ZrMnGe (Pnma); DFT-r2SCAN; magnetic moment: 0.00 μB/formula unit
Sc4SbTe3 (I4/mmm); r²SCAN+rVV10; magnetic moment: 0.00 μB/formula unit
CoCrO(PO4) (Imma, orthorhombic); r²SCAN+U; magnetic moment: 0.00 μB/formula unit
La4I9Br3 (P1, triclinic); DFT-PBEsol; magnetic moment: 0.00 μB/formula unit
barium osmium fluoride (BaOsF6) (R-3, rhombohedral); DFT-HSE06; magnetic moment: 2.0 μB/formula unit
Rh-Pt-Sn-Bi compound Rh3Pt3Sn2Bi4 (P-3m1, trigonal); r²SCAN+rVV10; magnetic moment: 0.00 μB/formula unit
HgZnSi2As4 (I-42m, tetragonal); r²SCAN+rVV10; magnetic moment: 0.00 μB/formula unit
sodium lithium phosphide (Na2LiP) (P6_3/mmc, hexagonal); LAK; magnetic moment: 0.00 μB/formula unit
Sc3CSe2 (P-3m1); DFT-r2SCAN; magnetic moment: 0.00 μB/formula unit
sodium copper fluoride (Na6CuF8) (I4/mmm, tetragonal); DFT-r2SCAN; magnetic moment: 1.00 μB/formula unit
Ga7AlO12 (P-1); DFT-r2SCAN; magnetic moment: 0.00 μB/formula unit
Zn4Be3H4Te5 (C2, monoclinic); r²SCAN+rVV10; magnetic moment: 0.00 μB/formula unit
palladium chromium telluride (PdCrTe6) (P-1, triclinic); r²SCAN+rVV10; magnetic moment: 0.00 μB/formula unit
Sr2GeO4 (I4/mmm); DFT-r2SCAN; magnetic moment: 0.00 μB/formula unit
Ba7W4O19 (C2/m); DFT-HSE06; magnetic moment: 0.00 μB/formula unit
rhenium aluminum silicide (ReAl2Si) (P4_2/mnm, tetragonal); r²SCAN+rVV10; magnetic moment: 0.00 μB/formula unit